Simulation summary

Q: What does Stillinger-Weber (force field) give for Cd2HgS3 (space group P3m1)?
A: The volume of the conventional unit cell is 149.6 Å³ and the number of atoms in the cell is 6.

Task: estimate the hybrid DFT (HSE06) result for Sc$_2$CoGa (space group #123) (remark: doubtful).
Answer: volume of the conventional unit cell 71.09 Å³ and number of atoms in the cell 4